Computed values

AuCu2 intermetallic (space group I4/mmm); PET-MAD-S 1.6 (machine-learned potential); volume of the unit cell: 81.02 Å³; number of formula units Z: 2; volume per atom: 13.50 Å³
Ti2TcRu intermetallic (space group P4/mmm); DFT (r2SCAN); volume of the unit cell (16 atoms): 233.4 Å³; volume per atom: 14.59 Å³
Ge1 Si3 W2 (space group Pm); SevenNet-l3i5 (machine-learned potential); volume of the unit cell: 169.6 Å³; number of atoms in the cell: 12; volume per atom: 14.14 Å³
Y3AgCd2 intermetallic (space group P-3m1); DFT (r2SCAN); volume of the unit cell (6 atoms): 151.9 Å³; volume per atom: 25.32 Å³
MgCu6In (space group P-6m2); DFT-LDA; volume of the unit cell: 102.4 Å³; number of atoms in the cell: 8
europium gallium selenide EuGa2Se4 (space group Cccm); r²SCAN+rVV10; volume of the unit cell: 723.8 Å³; number of atoms in the cell: 28; volume per atom: 25.85 Å³
Cd2MnSn2 intermetallic (space group Imma); DFT (PBE); volume of the unit cell: 478.4 Å³; number of atoms in the cell: 20
aluminum titanium nitride AlTi2N3 (space group P-3m1); DFT (r2SCAN); volume of the unit cell (6 atoms): 54.72 Å³
Mg1 O6 Si2 Zn1 (space group R3); DFT (PBEsol); volume of the unit cell (hexagonal axes): 268.1 Å³; number of formula units Z: 3
zirconium molybdenum nitride Zr3MoN5 (space group Pmc21); DFT (r2SCAN); volume of the unit cell (36 atoms): 422.6 Å³
BaPt4In intermetallic (space group F-43m); r²SCAN+SOC; volume of the unit cell (Z = 4): 472.8 Å³
strontium copper oxide SrCuO4 (space group P-1); DFT (PBEsol) (remark: doubtful: it relaxed to a cell whose proportions differ from the given one's by over 8%); volume of the unit cell: 155.6 Å³; number of atoms in the cell: 12; volume per atom: 12.96 Å³
thallium nickel iron chloride Tl2NiFeCl6 (space group P4/mmm); r²SCAN+U+rVV10; volume of the unit cell (Z = 1): 229.8 Å³
Au6 Sb3 Se2 Te1 (space group Cm); PET-OMAD-S (machine-learned potential); volume of the unit cell: 529.3 Å³; number of atoms in the cell: 24
Li3MnF7 (space group R3m); r²SCAN+U; volume of the unit cell (hexagonal axes, 33 atoms): 411.2 Å³
Cd5S2Se3 (space group R-3m); HISS; volume of the unit cell (hexagonal axes): 649.0 Å³; number of formula units Z: 3
C16H15 (space group P-1); HSE06+D3(BJ) (remark: doubtful: the cell isn't fully relaxed); volume of the unit cell (62 atoms): 532.6 Å³
Sc6GaZn intermetallic (space group Amm2); DFT (r2SCAN); volume of the unit cell: 338.0 Å³; number of formula units Z: 2
Ag3 Ge1 In1 O5 (space group Pna21); DFT (r2SCAN); volume of the unit cell: 600.8 Å³; number of atoms in the cell: 40; volume per atom: 15.02 Å³
sodium indium selenide NaInSe2 (space group R-3m); DFT (r2SCAN); volume of the unit cell (hexagonal axes): 289.3 Å³; number of formula units Z: 3
B1 LiBr; DFT (r2SCAN); volume of the unit cell: 165.8 Å³; number of atoms in the cell: 8
C1 Ge4 Pb1 (space group P3m1); DFT (r2SCAN); volume of the unit cell: 125.5 Å³; number of atoms in the cell: 6
In2AlNSb2 (space group P3m1); MACE-MPA-0 (machine-learned potential); volume of the unit cell: 159.9 Å³; number of atoms in the cell: 6; volume per atom: 26.65 Å³
Ba1 Br4 Cs2 I2 Mg1 (space group I4/mmm); MACE-MPA-0+D3(BJ) (machine-learned potential); volume of the unit cell: 833.3 Å³; number of atoms in the cell: 20